We ran PET-OMat-S (machine-learned potential) on SrAuP in Immm, orthorhombic and found that its bulk modulus K is 65 GPa.

When TaMo5 in C2/m, monoclinic is calculated with r²SCAN, the bulk modulus K is 262 GPa.

When Ag2GaBS4 in I-4, tetragonal is calculated with r²SCAN, the bulk modulus K is 81 GPa.

When NaLi2AsO4 in Pmn21 is calculated with r²SCAN, the bulk modulus K is 62 GPa.

When Sb2CrO2S3 in I4/mmm, tetragonal is calculated with PBEsol, the bulk modulus K is 98 GPa.

We ran r²SCAN on Sc7Zn3B10 in Amm2, orthorhombic and found that its bulk modulus K is 138 GPa.

When Sc6AuZn5 in Cmmm, orthorhombic is calculated with r²SCAN, the bulk modulus K is 87 GPa.

We ran r²SCAN on Pd13B2 in P-1 and found that its bulk modulus K is 173 GPa.

We ran PBEsol on vanadyl phosphate (VPO5) in P4/nmm, tetragonal (starting from the P4/n structure) and found that its bulk modulus K is 51 GPa.

When Sr3SnCl8 in I4/mmm is calculated with r2SCAN+rVV10, the bulk modulus K is 41 GPa.

We ran PBEsol on Mo2CoP in Amm2, orthorhombic and found that its bulk modulus K is 272 GPa.

We ran r²SCAN on La3PdCu5 in P-62m, hexagonal and found that its bulk modulus K is 74 GPa.

When Hf2AgNi in Amm2, orthorhombic is calculated with SevenNet-0 (machine-learned potential), the bulk modulus K is 127 GPa.

When ScMgRhZn in F-43m is calculated with r²SCAN, the bulk modulus K is 103 GPa.

We ran r²SCAN on Y2CuZn in P4/mmm, tetragonal and found that its bulk modulus K is 69 GPa.

When lead fluorobromide (PbBrF) in P4/nmm, tetragonal is calculated with r2SCAN0, the bulk modulus K is 39 GPa.